DFT results

r2SCAN gives AlLi$_{2}$ [Cmcm] an atomic volume of 16.6 Å3/atom.
PBEsol gives α-Ta2C [P-3m1] (at 9 GPa) a N(E) within ~0.2 eV of E$_{F}$ of 0.236 states/eV per atom, a Hill-averaged shear modulus G$_{H}$ of 162.1 GPa, a Hill-averaged Young's modulus of 414.2 GPa, an elastic stiffness c11 of 546.7 GPa, an elastic stiffness c12 of 196.2 GPa and an elastic stiffness c13 of 180.5 GPa.
r2SCAN predicts that LiVF3 [R3c] has a density of 3.53 g/cm³, a decomposition energy ΔE$_{d}$ (compound minus competing phases) of 23 meV atom⁻¹ and a cohesive energy of 4.85 eV atom⁻¹.
perturbation theory (r2SCAN) predicts that Li$_{2}$MgS$_{4}$Si [Pmn2$_{1}$] has a high-frequency dielectric constant ε$_{∞}$ used in the AMSET calculation of 3.9.